First-principles data

We ran r²SCAN+rVV10 on Cu2MnSnTe3S [#8] and found that its distance to the convex hull is 84 meV atom⁻¹, its cohesive energy (E_coh) is 3.54 eV atom⁻¹, its theoretical density is 5.62 g/cm^3 and its E_form (SOC) is -0.312 eV atom⁻¹.

We ran r²SCAN on ordered Mo0.75W0.25O3 [#8] (under 6 GPa pressure) (remark: without LO-TO splitting) and found that its top zone-centre optical mode is 1065 1/cm.

When forsterite (magnesium orthosilicate) [#62] is calculated with r²SCAN, the mean force-constant self-term for Mg is 172 N/m, the mean force-constant self-term for Si is 758 N/m and the mean force-constant self-term for O is 299 N/m.

We ran r²SCAN+rVV10 on a cubic TiN (100)/cubic RbAu (110) stack, lattice match 2 (remark: this method failed a lab check: work of separation) and found that its W_sep is 0.594 J m-2.

We ran r²SCAN+rVV10 on the (010) surface of CsSnSe3 [P-1] (ending in Cs over Se) and found that its surface energy is 0.17 J m-2.

When ordered TiIn0.8Al0.2 [#123] is calculated with r²SCAN, the average Bader volume of Ti is 13.8 Å³, the average Bader volume of In is 24.1 Å³ and the average Bader volume of Al is 19.8 Å³.

We ran r²SCAN on Cu3FeS4 [#121] and found that its modulus of elasticity in shear is 22.0 GPa, its Young's modulus E is 60.8 GPa, its Poisson ratio (ν) is 0.38, its theoretical density is 4.41 g/cm^3, its bulk modulus is 85.5 GPa and its universal anisotropy index A^U is 0.77. Experimentally, Cu3FeS4 (idaite) has a density of 4.2 g/cm³ (specific gravity).

We ran r²SCAN on CeNiSb2 [P21/m] and found that its ρ × λ (worst axis) is 53.1 ×10⁻¹⁶ Ω m².

When the (010) face of ordered Mg0.5Cd0.5S [#26] (7.0 Å slab) is calculated with HISS, the computed E_g is 3.95 eV.

When Sr2BiAs2 [#127] is calculated with r²SCAN+rVV10, the volume-normalised absorption cross-section of a small spherical particle in water over 400–700 nm is 18 μm²/μm³ and the volume-normalised absorption cross-section of a small spherical particle in water over 700–1350 nm is 11 μm²/μm³.

We ran r²SCAN on Zr4In5 [I4/mmm] and found that its theoretical density is 7.73 g/cm^3, its decomposition energy (negative if stable) is 68 meV atom⁻¹, its cohesive energy (E_coh) is 4.21 eV atom⁻¹ and its DOS(E_F) is 0.77 per eV per atom.

We ran r²SCAN+rVV10 on Tl2LaHoS4 [#10] and found that its shortest Ho–S distance is 2.74 Å, its shortest La–S distance is 2.86 Å and its shortest Tl–S distance is 3.18 Å.

When TaCoRh6 [#123] is calculated with HSE06, the computed E_g is 0.00 eV.

We ran LDA (VWN) on ScRhCuMg [#216] and found that its DOS near E_F (about ±0.2 eV) is 0.645 states/eV per atom and its average band velocity magnitude at E_F is 4.912 10⁵ m/s.

When Te vacancy in HgCdTe2 [P-4m2] is calculated with r²SCAN+rVV10 with HSE06 band edges (remark: further charges may be stable), the (2+/0) level relative to the valence band maximum is 0.34 eV and the (2+/0) level's depth below the conduction band minimum is 0.38 eV.

When HfTiSi [#46] is calculated with PET-OMat-S (machine-learned potential), the modulus of rigidity (Hill average) is 92.29 GPa, the Hill Young's modulus E_H is 225.7 GPa, the isotropic Poisson ratio (VRH) is 0.223, the aggregate compressional wave velocity V_P is 5.636 km/s, the transverse acoustic velocity v_T in polycrystalline form is 3.366 km/s and the θ_D from elastic constants is 428.9 K.

We ran r²SCAN+rVV10 on WVTe4 [#187] and found that its maximum local spin moment is 1.249 Bohr magnetons.

We ran r²SCAN on bismuth octaborate [#4] and found that its C11 is 135 GPa, its C12 is 1.8 GPa, its C13 is 33.6 GPa, its C22 is 19.4 GPa, its C23 is 1.6 GPa and its C33 is 145 GPa.

When CrMn2Pt9 [#123] is calculated with r²SCAN, the magnitude of m_s(Cr) with SOC is 2.99 Bohr magnetons and the magnitude of m_s(Mn) with SOC is 4.08 Bohr magnetons.

We ran r²SCAN on gallium iodate [#173] and found that its average Bader volume of Ga is 6.9 Å³, its average Bader volume of I is 16.4 Å³ and its average Bader volume of O is 15.0 Å³.

When MgAg4 [#12] is calculated with r²SCAN, the ρ × λ (worst axis) is 10.6 ×10⁻¹⁶ Ω m².

We ran PBEsol on ordered Mg0.25Zn0.75O [#115] and found that its E_form is -1.76 eV atom⁻¹.

We ran PBEsol on Ti4CoAu8Al3 [#123] (under 8 GPa pressure) and found that its atomic volume is 15.2 Å³ per atom.

When MoO(P2O7) [#12] is calculated with r²SCAN+rVV10, the electron effective mass along the b axis is 0.46 mₑ, the electron mass 19° off the c-axis is 8.0 mₑ and the electron mass in a direction 19° away from the perpendicular to the b–c plane is 34 mₑ.

We ran r²SCAN+U on barium cerium niobate [#87] and found that its average electron effective mass is 0.86 mₑ.

When Ag4TeSe2 [#1] (+2% [100] uniaxial strain) is calculated with PBEsol, the DOS near E_F (about ±0.4 eV) is 0.169 states/eV per atom, the energy relative to the unstrained structure is 0.418 meV atom⁻¹ and the longitudinal stress in uniaxial tension (+) or compression (−) is 0.288 GPa.

We ran r²SCAN on Nb2V3Si4 [#14] (remark: the magnetic order is undecided) and found that its total magnetic moment per atom is 0.00 μ_B/atom.

We ran PET-OMat-S (machine-learned potential) on Ta2Ti2CN [#44] (remark: without LO-TO splitting) and found that its top zone-centre optical mode is 673 1/cm.

We ran PBEsol on La3Hg13 [#38] and found that its E_form is -0.38 eV atom⁻¹.

We ran r²SCAN+U on WMo2O6 [P42/mnm] and found that its frequency of the softest optical mode at the Brillouin-zone center is 83 1/cm.

We ran r²SCAN on LaPd6Al12 [#166] and found that its interband imaginary permittivity ε″ at 0.5 eV is 69, its interband imaginary permittivity ε″ at 0.75 eV is 53, its interband imaginary permittivity ε″ at 1 eV is 36, its interband imaginary permittivity ε″ at 1.25 eV is 32, its interband imaginary permittivity ε″ at 1.5 eV is 30 and its interband imaginary permittivity ε″ at 2 eV is 27.

We ran r²SCAN with HSE06 band edges on a N_{Se} center in kesterite Cu2BeSnSe4 (under the most favorable growth conditions for the defect) and found that its formation energy (charge 0, Fermi level at VBM) is 2.82 eV and its formation energy (charge -1, Fermi level at VBM) is 2.88 eV.